Calculated properties

## VSnS4 (C2/m)
rVV10 results
cell volume: 507.6 Å³
number of formula units Z: 4

## AgCr2OF5 (No. 127)
r2SCAN+U results
cell volume: 222.8 Å³
number of atoms in the cell: 18
volume per atom: 12.38 Å³

## Rb2GeF4Br2 (No. 139)
PET-MAD-S 1.6+D3(BJ) (machine-learned potential) results
cell volume (18 atoms): 437.2 Å³
volume per atom: 24.29 Å³

## vanadium molybdenum germanide (VMoGe4) (No. 12)
HSE06 results
cell volume (Z = 2): 174.7 Å³

## intermetallic Ta3Zr3VBi2 (No. 189)
PET-OMat-S (machine-learned potential) results
cell volume: 189.7 Å³
number of atoms in the cell: 9

## tantalum hafnium carbide (TaHfC) (No. 156)
PBEsol results
cell volume (Z = 1): 43.80 Å³

## potassium rhodium selenide (KRhSe2) (No. 166)
PBEsol results
cell volume (hexagonal axes, 12 atoms): 267.6 Å³

## osmium antimonide (OsSb3) (No. 204)
PBEsol results
cell volume: 807.0 Å³
number of atoms in the cell: 32

## Fr2AmBr4 (I4/mmm)
r2SCAN+rVV10 results
cell volume: 623.0 Å³
number of formula units Z: 2

## Ti2S3Se (No. 156)
rev-vdW-DF2 results
cell volume: 114.9 Å³
number of formula units Z: 1

## intermetallic Zr3Ir2PdAl3 (No. 189)
r2SCAN-L results
cell volume: 157.5 Å³
number of formula units Z: 1

## hafnium tin oxide (Hf3SnO8) (No. 115)
LDA results
cell volume (Z = 1): 128.8 Å³

## CsGeTaS5 (No. 2)
PET-MAD-S 1.6 (machine-learned potential) results
cell volume (Z = 2): 437.9 Å³

## VPt (P4/mmm)
r2SCAN results
cell volume (Z = 1): 28.40 Å³

## Li3Te4VO12 (P1)
PBE results
cell volume: 287.1 Å³
number of formula units Z: 1

## SnGeSi8 (No. 44)
GFN1-xTB (tight binding) results
cell volume: 460.9 Å³
number of formula units Z: 2